Simulation summary

α-Al₂O₃ (R-3c, rhombohedral), complex of a La-on-Al substitution and a Ge-on-Al substitution by DFT-r2SCAN => binding energy (positive = bound) for Ge_{Al}⁺ + La_{Al}²⁺ ⇌ (Ge_{Al}–La_{Al})³⁺ -0.41 eV, binding energy (positive = bound) for Ge_{Al}⁺ + La_{Al}⁺ ⇌ (Ge_{Al}–La_{Al})²⁺ -0.06 eV, binding energy (positive = bound) for Ge_{Al}⁺ + La_{Al}⁰ ⇌ (Ge_{Al}–La_{Al})⁺ 0.34 eV, binding energy (positive = bound) for Ge_{Al}⁻ + La_{Al}⁰ ⇌ (Ge_{Al}–La_{Al})⁻ 0.30 eV